DFT (PBEsol) run on RuIrLa4Ca4 in I4/mmm, under biaxial strain of +1% in the (001) plane finished: computed band gap Eg = 0.0 eV
r2SCAN meta-GGA run on Ga2Mg4La in P42/mnm finished: bare plasma frequency ωpl = 3.54 eV, rms Fermi velocity ⟨v_F²⟩^(1/2) = 4.53 ×10⁵ m/s, ρ0λ product = 19.1 ×10⁻¹⁶ Ω m², minimum plasma frequency = 3.45 eV, ħω_p (max) = 3.72 eV, product of bulk resistivity and mean free path (ρ0λ) along the optimal axis = 17.9 ×10⁻¹⁶ Ω m²
r2SCAN meta-GGA run on SnNi6Ta in P4/mmm, under biaxial strain of +2% in the (110) plane (remark: without LO-TO splitting) finished: highest-frequency Γ mode without LO–TO splitting = 252 1/cm
r2SCAN + SOC run on RuC4O4 in Ibam, electron carriers finished: maximum power factor divided by relaxation time at room temperature = 39 ×10¹⁰ W/(m K² s), maximum power factor divided by relaxation time at 600 K = 52 ×10¹⁰ W/(m K² s), maximum power factor divided by relaxation time at 900 K = 53 ×10¹⁰ W/(m K² s)
r2SCAN+rVV10 run on C5H11KO8S in P21 finished: E_hull = 177 meV/atom, cohesive energy = 4.32 eV/atom, calculated density = 2.02 g/cm3
r2SCAN+U run on NbHfCrO6 in P42nm finished: avg. on-site spring constant k of Cr = 321 N/m, avg. on-site spring constant k of Hf = 335 N/m, avg. on-site spring constant k of Nb = 416 N/m, avg. on-site spring constant k of O = 220 N/m
SCAN+rVV10 run on Y3AlN4 in R-3m, on the lattice of Sc3AlN4 finished: computed min. direct gap = 0.907 eV
MGGAC run on Pt3MnO6 in Cmmm, neutral O_{i} center, supercell size: 30 atoms (remark: not the ground state) finished: net magnetic moment of the simulation cell (spin only) = 14.99 μ_B, maximum atom-resolved spin moment = 4.501 μ_B